intermetallic FeCo<sub>3</sub>Pd<sub>2</sub> (P2/m, monoclinic) by r²SCAN => volume of the conventional unit cell 75.85 Å³, number of formula units Z 1
zinc-blende tin antimonide by SCAN => volume of the conventional unit cell 313.8 Å³, number of atoms in the cell 8, volume per atom 39.22 Å³
intermetallic Pt<sub>2</sub>Zn<sub>3</sub> (P6<sub>3</sub>/mmc, hexagonal) by SevenNet-0 (machine-learned potential) => volume of the conventional unit cell (10 atoms) 175.6 Å³
aluminum antimonide (P4<sub>2</sub>/mnm, tetragonal) by MACE-MPA-0+D3(BJ) (machine-learned potential) => volume of the conventional unit cell 244.2 Å³, number of atoms in the cell 8
Eu<sub>3</sub>GdO<sub>4</sub>Cl<sub>4</sub> (Pmm2, orthorhombic) by r²SCAN => volume of the conventional unit cell (12 atoms) 212.5 Å³, volume per atom 17.71 Å³
SrBiO<sub>2</sub>Cl (P4/mmm, tetragonal) by r2SCAN+rVV10 => volume of the conventional unit cell 195.5 Å³, number of formula units Z 2
Fe2PtPd (P4/mmm) by GGA-PBEsol => volume of the conventional unit cell 106.4 Å³, number of atoms in the cell 8
Cs<sub>2</sub>LiInF<sub>6</sub> (cesium lithium indium fluoride) (P-3m1, trigonal) by GGA-PBEsol => volume of the conventional unit cell 182.5 Å³, number of formula units Z 1